Simulation summary

With r²SCAN+rVV10, we obtain for La4OSb2 (space group P21/m) a volume of the unit cell of 422.7 Å³ and a number of atoms in the cell of 14. With GFN1-xTB (tight binding), we obtain for Al5P4Sb (space group I-4m2) a unit cell volume of 440.9 Å³ and a number of atoms in the cell of 20. Calculations on N4ZnZr6 (space group Cmcm) with revTPSS yield a unit cell volume (44 atoms) of 623.5 Å³. With DFT-PBE, we obtain for metacinnabar (HgS) a unit cell volume of 217.6 Å³ and a number of atoms in the cell of 8.